Calculations on Mg4BeCdTe6 (space group Cm) with optPBE-vdW yield a unit-cell volume of 783.9 Å³ and a number of atoms in the cell of 24.

With DFT-PBEsol, we obtain for IrAgCd4Ga2 (space group R3m) a unit-cell volume (hexagonal axes, 24 atoms) of 463.2 Å³ and a volume per atom of 19.30 Å³.

Calculations on rhombohedral intermetallic Mg4RhNi2Ag (space group R-3m) with DFT-r2SCAN yield a unit-cell volume (hexagonal axes, 24 atoms) of 358.5 Å³ and a volume per atom of 14.94 Å³.

Calculations on orthorhombic barium gold telluride (BaAu2Te2) (space group Pnma) with r²SCAN+rVV10 yield a unit-cell volume of 576.4 Å³ and a number of formula units Z of 4.

Calculations on CuAu2PO4 (space group P1) with DFT-HSE06 yield a unit-cell volume (Z = 1) of 121.2 Å³ and a volume per atom of 15.15 Å³.

Calculations on hexagonal intermetallic Hf3Zr2NiSn3 (space group P63/mcm) with DFT-PBE yield a unit-cell volume (18 atoms) of 374.2 Å³.

Calculations on Fe2PtB2 (space group P4/mbm) with DFT-r2SCAN yield a unit-cell volume (Z = 2) of 100.1 Å³.

With DFT-PBEsol, we obtain for CrPdPt3 (space group Cm) a unit-cell volume (10 atoms) of 142.9 Å³ and a volume per atom of 14.29 Å³.

With DFT-PBEsol, we obtain for GaInO3 (space group Cm) a unit-cell volume of 240.7 Å³, a number of formula units Z of 4 and a volume per atom of 12.04 Å³.

With PET-OMAD-S (machine-learned potential), we obtain for CsCl-type titanium monoaluminide a unit-cell volume (Z = 1) of 31.29 Å³.

With PBE+D3(BJ), we obtain for trigonal niobium tin sulfide (NbSnS4) (space group P-3m1) a unit-cell volume of 122.3 Å³ and a number of formula units Z of 1.

With DFT-PBEsol, we obtain for tetragonal rubidium copper sulfide (RbCu4S3) (space group P4/mmm) a unit-cell volume of 138.6 Å³ and a number of atoms in the cell of 8.

With DFT-HSE06, we obtain for rhombohedral Al2GaMnSb3Se (space group R3m) a unit-cell volume (hexagonal axes, 24 atoms) of 684.5 Å³ and a volume per atom of 28.52 Å³.

Calculations on orthorhombic lanthanum orthoferrite (space group Pnma) with DFT-HSE06 yield a unit-cell volume (20 atoms) of 242.4 Å³ and a volume per atom of 12.12 Å³.

Calculations on monoclinic hafnium titanium nitride (HfTi5N5) (space group Cm) with DFT-r2SCAN yield a unit-cell volume (22 atoms) of 236.3 Å³ and a volume per atom of 10.74 Å³.

Calculations on triclinic Rb6Ni5O11 (space group P-1) with r²SCAN+U yield a unit-cell volume of 885.7 Å³ and a number of formula units Z of 2.

With MACE-MPA-0+D3(BJ) (machine-learned potential), we obtain for trigonal gallium aluminum nitride (GaAlN2) (space group P3m1) a unit-cell volume of 87.49 Å³, a number of formula units Z of 2 and a volume per atom of 10.94 Å³.

Calculations on RbKSe5 (space group Cm) with DFT-r2SCAN yield a unit-cell volume (Z = 2) of 426.8 Å³ and a volume per atom of 30.48 Å³.

With DFT-r2SCAN, we obtain for rhombohedral Ba2NBr (space group R-3m) a unit-cell volume (hexagonal axes, 12 atoms) of 351.8 Å³.

With DFT-r2SCAN, we obtain for orthorhombic Zn4Cs4AsP3 (space group Imm2) a unit-cell volume of 694.0 Å³ and a number of formula units Z of 2.

With DFT-PBEsol, we obtain for monoclinic ZrSi3O8 (space group P2/m) a unit-cell volume of 108.8 Å³ and a number of atoms in the cell of 12.

With PET-OMat-S (machine-learned potential), we obtain for hcp iridium (space group P63/mmc) a unit-cell volume (2 atoms) of 29.13 Å³.

Calculations on rhombohedral antimony(III) selenide with SevenNet-l3i5+D3(BJ) (machine-learned potential) yield a unit-cell volume (hexagonal axes, Z = 3) of 388.4 Å³.

With DFT-PBEsol, we obtain for cubic intermetallic UPdAu4 (space group F-43m) a unit-cell volume of 440.8 Å³, a number of formula units Z of 4 and a volume per atom of 18.36 Å³.

With SevenNet-0 (machine-learned potential), we obtain for rhombohedral scandium aluminum gallium oxide (ScAl2GaO6) (space group R3) a unit-cell volume (hexagonal axes) of 295.1 Å³ and a number of atoms in the cell of 30.

With PET-OMat-S (machine-learned potential), we obtain for tetragonal AlIn2NAs2 (space group I-4m2) a unit-cell volume of 270.2 Å³ and a number of atoms in the cell of 12.

Calculations on tetragonal Mo4NbSiB2 (space group I4/mcm) with DFT-r2SCAN yield a unit-cell volume of 411.5 Å³, a number of atoms in the cell of 32 and a volume per atom of 12.86 Å³.

With r²SCAN+rVV10, we obtain for tetragonal cesium sodium gallium iodide (Cs2NaGaI6) (space group I4/m) a unit-cell volume (Z = 2) of 809.0 Å³ and a volume per atom of 40.45 Å³.

Calculations on hexagonal lanthanum ruthenium silicide (La2RuSi3) (space group P6/mmm) with DFT-r2SCAN yield a unit-cell volume of 260.2 Å³ and a number of formula units Z of 2.

Calculations on VB2 (space group I41/amd) with DFT-PBE yield a unit-cell volume (Z = 4) of 93.96 Å³.

Calculations on trigonal gadolinium(II) oxide (space group P3m1) with r²SCAN+rVV10 yield a unit-cell volume of 659.3 Å³ and a number of formula units Z of 19.

Calculations on monoclinic potassium cerium bromide (KCeBr5) (space group C2/c) with r²SCAN+rVV10 yield a unit-cell volume (Z = 4) of 983.1 Å³.